DFT results

Calculations on tetragonal FeCo7 (No. 123) with DFT (PBE) yield a magnetic moment of 14.06 μB/formula unit.

Calculations on tetragonal TiFe3Tl2 (No. 123) with r2SCAN-L (remark: doubtful; another spin order may be lower) yield a magnetic moment of 6.04 μB/formula unit.

Calculations on monoclinic TlPb2NpBr8 (No. 10) with r2SCAN+U yield a net magnetic moment of 4.00 μB/formula unit.

Calculations on trigonal Ba3HgTa2O9 (No. 164) with DFT (r2SCAN) yield a net magnetisation per formula unit of 0.00 μB.

With DFT (r2SCAN), we obtain for Ti3Mn2Au (P-3m1) a net magnetic moment of 2.47 μB per formula unit.

With DFT (r2SCAN), we obtain for rhombohedral Fe5Co4Al (No. 160) a net magnetic moment of 19.72 μB/formula unit.

Calculations on NdSmS3 (Pnma) with hybrid DFT (HSE06) (remark: 4f moments left out) yield a total spin moment of 0.00 μB/formula unit.

With r2SCAN+rVV10, we obtain for trigonal MgSn5Si4Te12 (No. 149) a net moment per formula unit of 0.00 μB.

With r2SCAN+rVV10, we obtain for monoclinic K2Cd3GeP4 (No. 8) a net magnetisation per formula unit of 0.00 μB.

With r2SCANh, we obtain for hexagonal Li2Ba2AgAsTe2 (No. 194) a total magnetic moment of 0.00 μB/formula unit.

With DFT (r2SCAN), we obtain for MgPd2Ag (I4/mmm) a magnetic moment of 0.00 μB/formula unit.

Calculations on monoclinic C5H4 (No. 12) with r2SCAN+rVV10 yield a total magnetic moment of 0.00 μB per formula unit.

With mBEEF, we obtain for tetragonal NiCoSi (No. 129) (remark: another spin order may be lower) a net moment of 0.74 μB/formula unit.

With DFT (PBEsol), we obtain for orthorhombic FeNiBi2 (No. 65) (remark: another spin order may be lower) a net magnetisation per formula unit of 2.49 μB.

Calculations on tetragonal Ta2Rh5Ge (No. 123) with DFT (r2SCAN) yield a magnetic moment per formula unit of 0.00 μB.

With DFT (r2SCAN), we obtain for triclinic Ag3Al5S9 (No. 1) a magnetic moment of 0.00 μB/formula unit.